InAl2P2As (space group I-4m2), +3% biaxial strain in the (001) plane | GFN1-xTB (tight binding) | strain-induced change in total energy 8.416 meV per atom | half-trace of the in-plane stress tensor (compression negative) 1.901 GPa
BiSbSe2Te (space group P2/m), nanosheet, 2 layers | SevenNet-0+D3(BJ) (machine-learned potential) | cleavage energy 0.5 J/m2
LiCoN (space group P21/c) | a learned potential, on a structure that the potential relaxed and DFT didn't | mean atomic volume of the structure optimised with a machine-learned potential and not with DFT 10.18 Å³ per atom | E_f (MLIP energy and geometry, not DFT-relaxed) -0.221 eV/atom | MLP-predicted formation energy with respect to competing phases for a structure relaxed by the MLP only, without DFT 6 meV per atom
FeCoPtNi (space group Pmmm) | PET-OMat-S (machine-learned potential) | incompressibility 179 GPa